* Hg3ZnTe4 (Pc): DFT (r2SCAN) volume of the conventional unit cell (16 atoms) 539.2 Å³
* EuRu2SiP (I4mm): PET-OMat-S (machine-learned potential) unit-cell volume 171.4 Å³, number of formula units Z 2, volume per atom 17.14 Å³
* Nb2Fe3Co (P63/mmc): DFT (r2SCAN) cell volume V (12 atoms) 163.1 Å³
* WV4 (P-1): DFT (PBEsol) cell volume V 67.41 Å³, number of formula units Z 1
* K2CrCl2Br2 (I4/mmm): DFT (r2SCAN) volume of the conventional unit cell 400.2 Å³, number of atoms in the cell 14
* MgAs2O4 (P42/mbc): hybrid DFT (HSE06) unit cell volume (28 atoms) 395.1 Å³
* CdHgSSe (P3m1): PET-OMAD-S+D3(BJ) (machine-learned potential) volume of the conventional unit cell 103.5 Å³, number of atoms in the cell 4
* HfZrSnS6 (P3m1): SevenNet-0 (machine-learned potential) cell volume (Z = 1) 189.8 Å³
* ScAuGe (P63mc): DFT (r2SCAN) cell volume 111.9 Å³, number of formula units Z 2
* CsCePdCl6 (C2): r²SCAN+U cell volume 614.7 Å³, number of formula units Z 2
* Ga3AlN3Sb (P3m1): DFT (PBE) conventional cell volume 123.9 Å³, number of formula units Z 1
* orthorhombic tridymite (silica) (C2221): DFT (PBE) unit-cell volume 377.4 Å³, number of atoms in the cell 24, volume per atom 15.72 Å³